Calculated properties

Crystal	Space group	Theory	Remark	Result
C10H8CuN2O6V2	P-1, #2	r²SCAN+rVV10	-	volume of the unit cell (58 atoms) 598.0 Å³
AuSnBi	F-43m, #216	r²SCAN	-	volume of the unit cell (Z = 4) 326.1 Å³
C3H5Sb3O8	Cmc2_1, #36	rVV10	-	volume of the unit cell (Z = 4) 855.9 Å³; volume per atom 11.26 Å³
ZnTe	C2/c, #15	PBE	-	volume of the unit cell 640.6 Å³; number of atoms in the cell 24
trirutile NiTa2O6	-	r²SCAN+U	-	volume of the unit cell 203.9 Å³; number of formula units Z 2
MgTiCu4In2	P4/mmm, #123	r²SCAN	-	volume of the unit cell (8 atoms) 122.1 Å³
MgInGaSnN4	Pm, #6	PET-OMat-S (machine-learned potential)	-	volume of the unit cell (8 atoms) 112.6 Å³; volume per atom 14.07 Å³
Au2Ni3Sn2	C2/m	PET-OMat-S (machine-learned potential)	-	volume of the unit cell 243.1 Å³; number of atoms in the cell 14; volume per atom 17.36 Å³
Ba3SrZn2Ir2O12	Pn-3m	r²SCAN	-	volume of the unit cell 522.0 Å³; number of formula units Z 2
InAl3P4	I-42m, #121	HSE06	-	volume of the unit cell 346.7 Å³; number of atoms in the cell 16
CrWO4	C2/m, #12	HSE06	-	volume of the unit cell (Z = 4) 249.4 Å³
NaTlO	R-3m, #166	rev-vdW-DF2	-	volume of the unit cell (hexagonal axes, 18 atoms) 342.0 Å³; volume per atom 19.00 Å³
Sc5Fe	P-1, #2	PBEsol	-	volume of the unit cell 124.0 Å³; number of formula units Z 1; volume per atom 20.66 Å³
CuGaAl	Fmmm, #69	LDA	-	volume of the unit cell 343.2 Å³; number of formula units Z 8; volume per atom 14.30 Å³
NbNi6Si	P4/mmm, #123	PET-OMat-S (machine-learned potential)	-	volume of the unit cell 92.58 Å³; number of atoms in the cell 8
HgMg4S5	I-4	r²SCAN	-	volume of the unit cell 464.1 Å³; number of formula units Z 2
Ti10Hg7N6	P-6m2	r²SCAN	-	volume of the unit cell (Z = 1) 337.2 Å³
HfZrSe4	R-3m, #166	PBE	-	volume of the unit cell (hexagonal axes, 18 atoms) 408.5 Å³; volume per atom 22.69 Å³
tetragonal PbTiO3	P4mm, #99	AM05	doubtful: it relaxed to a cell whose proportions differ from the given one's by over 8%	volume of the unit cell 66.39 Å³; number of atoms in the cell 5
Sc3Ti2N3O4	I-4m2, #119	SevenNet-l3i5 (machine-learned potential)	-	volume of the unit cell 274.3 Å³; number of atoms in the cell 24; volume per atom 11.43 Å³
C11H14ClN3O	P21	r²SCAN+rVV10	-	volume of the unit cell 540.6 Å³; number of formula units Z 2
PbS	P4/nnc, #126	optB86b-vdW	-	volume of the unit cell 1072 Å³; number of formula units Z 20; volume per atom 26.81 Å³
KRbTl2O2	Cm, #8	r²SCAN	-	volume of the unit cell 296.6 Å³; number of atoms in the cell 12
CaPd6Sn	P4/mmm, #123	r²SCAN	-	volume of the unit cell (Z = 2) 265.1 Å³; volume per atom 16.57 Å³
hcp Rh	P63/mmc	GFN1-xTB (tight binding)	-	volume of the unit cell 28.73 Å³; number of atoms in the cell 2; volume per atom 14.37 Å³
PtAu	R-3m, #166	MACE-MPA-0 (machine-learned potential)	-	volume of the unit cell (hexagonal axes) 100.2 Å³; number of atoms in the cell 6
Pd5Cd	P4/mmm, #123	optB88-vdW	-	volume of the unit cell 96.06 Å³; number of formula units Z 1
defect chalcopyrite CdGa2Se4	I-4	PET-OMat-S (machine-learned potential)	-	volume of the unit cell (Z = 2) 379.7 Å³
Zr3Ti3CoSe2	P-62m	MACE-MPA-0 (machine-learned potential)	-	volume of the unit cell (9 atoms) 156.1 Å³; volume per atom 17.35 Å³
S	C2/c	rev-vdW-DF2	-	volume of the unit cell (8 atoms) 195.3 Å³
SnPbGe4	Cm	r²SCAN	-	volume of the unit cell 330.4 Å³; number of formula units Z 2; volume per atom 27.53 Å³
Ba4Co2Ag2CN	I4/mmm, #139	MACE-MPA-0 (machine-learned potential)	-	volume of the unit cell (20 atoms) 502.0 Å³; volume per atom 25.10 Å³